La3YAu4Sn4 (space group C2/m) was studied in DFT (PBEsol), where its unit cell volume equals 599.5 Å³ and its number of atoms in the cell equals 24.
Within LAK, GaAl₄N₂As₃ (space group I4̄m2) is found to have a unit cell volume of 345.9 Å³ and a number of formula units Z of 2.
PbNi₂ScO₆ (space group R3) was studied in r2SCAN+U, where its unit cell volume (hexagonal axes) equals 330.9 Å³, its number of formula units Z equals 3 and its volume per atom equals 11.03 Å³.
Within DFT (PBEsol), B3 zirconium carbide is found to have a unit cell volume of 128.5 Å³ and a number of formula units Z of 4.
ZnAl (space group R-3m) was studied in optB88-vdW, where its unit cell volume (hexagonal axes, Z = 3) equals 97.38 Å³.
ZrVNb₂N₄ (space group P3m1) was studied in hybrid DFT (HSE06), where its unit cell volume (Z = 1) equals 81.98 Å³ and its volume per atom equals 10.25 Å³.
TlGaTe2 (space group I4/mcm) was studied in DFT-LDA, where its unit cell volume equals 450.8 Å³, its number of formula units Z equals 4 and its volume per atom equals 28.18 Å³.
CsBaF₃ (space group Cmcm) was studied in DFT (r2SCAN), where its unit cell volume (Z = 4) equals 483.6 Å³.
Within DFT-LDA, perovskite samarium chromite is found to have a unit cell volume of 213.2 Å³ and a number of formula units Z of 4.
Within DFT-LDA, ordered Mg₀.₂Cd₀.₈Se (space group Cm) is found to have a unit cell volume (20 atoms) of 533.5 Å³.
Within DFT (r2SCAN), ScGaAl2N4 (space group P2/m) is found to have a unit cell volume of 74.83 Å³ and a number of atoms in the cell of 8.
Within DFT (PBEsol), carbon dioxide (space group P6₂22) is found to have a unit cell volume of 72.50 Å³ and a number of atoms in the cell of 9.